Q: What does r2SCAN meta-GGA give for CaCoN$_3$ (No. 12)?
A: The C46 is -2.7 GPa.

Task: estimate the HSE06 hybrid DFT result for Mg$_2$Cd$_2$SeS$_3$ (No. 1).
Answer: computed VBM–CBM gap 2.70 eV

Q: What does r2SCAN meta-GGA give for Y$_3$Mg$_3$ZnAl$_2$ (No. 189)?
A: The real part of the dielectric function at 633 nm is -7.8 and the dielectric loss factor ε″ at 633 nm wavelength is 28.

Task: estimate the HSE06 hybrid DFT result for C$_\text{O}$–Mg$_\text{In}$ in bixbyite indium oxide (remark: C_O–Mg_In(+5) may not be converged; C_O–Mg_In(+3) has rearranged away from the named sites).
Answer: (5+/3+) thermodynamic transition level above the valence band edge 1.92 eV and (5+/3+) thermodynamic transition level below the conduction band edge 0.68 eV

Q: What does r²SCAN+rVV10 give for Pm-3m YZn(110) on F-43m BN(110) (remark: this method failed a lab check: work of separation)?
A: The work of interfacial separation is 1.54 J/m2.

Q: What does r²SCAN+rVV10 give for C$_5$H$_7$N$_3$O$_3$ (No. 14)?
A: The E$_{hull}$ is 405 meV atom⁻¹, the atomization energy per atom is 4.52 eV atom⁻¹ and the theoretical density is 1.63 g/cm^3.

Q: What does r²SCAN shifted to the HSE06 gap give for SrF$_3$ (No. 11)?
A: The computed absorption threshold measured from the band-gap energy is 0.01 eV, the photon energy at which the direct absorption coefficient reaches 10 μm⁻¹ is 4.00 eV, the direct contribution to the absorption coefficient at 589 nm is 0.00 per μm and the ideal solar conversion efficiency of a 0.5 micron thick PV cell without phonon-assisted absorption is 0.0 %.

Task: estimate the r²SCAN+rVV10 result for NaW$_2$O$_2$F$_9$ (No. 13).
Answer: atomisation energy per atom including spin-orbit effects 5.06 eV atom⁻¹